{"compound": "Sr4Al6O12(SO4)", "space_group": "I-43m", "system": "electrons", "method": "r2SCAN with spin–orbit coupling", "Seebeck coefficient at 900 K (doping 1e+18 per cm³) [μV/K]": -549, "Seebeck coefficient at 900 K (doping 1e+19 per cm³) [μV/K]": -352, "Seebeck coefficient at 900 K (doping 1e+20 per cm³) [μV/K]": -167}